[r2SCAN meta-GGA] Ti12RhGa3 [P4/mmm]: 3d orbital population per Ti atom (occupied states) = 2.9, occupied Ti 3d band centre relative to E_F = -1.35 eV, 4d orbital population per Rh atom (occupied states) = 8.3, occupied Rh 4d band centre relative to E_F = -2.81 eV, 4s orbital population per Ga atom (occupied states) = 1.2, occupied Ga 4s band centre relative to E_F = -7.03 eV
[r²SCAN+rVV10] Cs2SnAs2Se9 [P2_1]: m_h at 6° to the (001) plane normal = 1.4 m₀, hole effective mass at 6° from the a axis = 3.7 m₀, b-axis hole effective mass = 7.1 m₀
[r2SCAN meta-GGA] Ca2Mn2O2SeS [Cm] (remark: without LO-TO splitting): highest phonon wavenumber at q = 0 (without LO–TO splitting) = 539 1/cm
[r2SCAN meta-GGA] Ta3V7Si6 [P-62m]: Ta 5d PDOS at E_F (states/eV/Ta atom) = 0.48, V 3d PDOS at E_F (states/eV/V atom) = 0.89, Si 3p PDOS at E_F (states/eV/Si atom) = 0.063
[HSE06 hybrid DFT] YVO4 [I41/amd], Au substituting for Y, 1 in 6: lattice parameter a = 6.976 Å, lattice parameter c = 6.417 Å, average bond length at the dopant site (8 nearest neighbors) = 2.430 Å, change in average atomic volume = -1.726 %
[DD-RSH-CAM] indium monotelluride [R-3m], Sb atom occupying a Te lattice site: (-1/0) CTL above the VBM = 0.03 eV, (-1/0) CTL below the CBM = 1.15 eV
[r2SCAN meta-GGA] SrYO2 [P-1]: heat of formation = -3.1 eV atom⁻¹
[DFT (PBEsol)] hafnium trialuminide [Fmmm]: reflectance at 589 nm = 54.73 %, index of refraction n for 589 nm light = 5.031, index of refraction n for 193 nm light = 0.898, extinction coefficient at 193 nm = 2.844